| compound | space group | system | method | bulk modulus B$_0$ [GPa] | experiment |
|---|---|---|---|---|---|
| HfCoGe2 | P4/nmm | - | r2SCAN | 130 | - |
| titanium aluminum germanide TiAl$_2$Ge | #51 | - | r2SCAN | 108 | - |
| manganese nickel arsenide MnNiAs | #62 | - | r2SCAN | 125 | - |
| intermetallic MnCo$_5$Ga$_2$ | #123 | - | r2SCAN | 188 | - |
| Zr2CrCoIr2Al2 | P-4m2 | - | r2SCAN | 171 | - |
| zirconium tungsten nitride Zr$_3$WN$_4$ | #25 | - | PET-OMat-S (machine-learned potential) | 267 | - |
| yttrium silver germanide Y$_6$Ag$_2$Ge | #189 | - | r2SCAN | 59 | - |
| calcium nickel germanide CaNiGe | #129 | - | r2SCAN | 66 | - |
| lanthanum manganese rhodium germanide La$_2$MnRh$_4$Ge$_3$ | #115 | - | r2SCAN | 134 | - |
| Sc$_{10}$Ge$_4$N$_3$ | #139 | - | r2SCAN | 113 | - |
| intermetallic Nb$_4$W$_2$Mo$_3$ | #164 | - | PET-OMat-S (machine-learned potential) | 224 | - |
| thallium metal (Tl) | #194 | - | PBE0 | 33 | bulk modulus 37 GPa (298 K) |
| Tb2Pd2Sn | P4/mbm | - | r2SCAN | 97 | - |
| LaPd2ZnAl | P4/nmm | - | r2SCAN | 100 | - |
| Cu₂CdGeSeS₃ | Cm | - | r2SCAN | 74 | - |
| TiCoPtZn | F-43m | on the lattice of TiCoNiZn | HSEsol | 349 | - |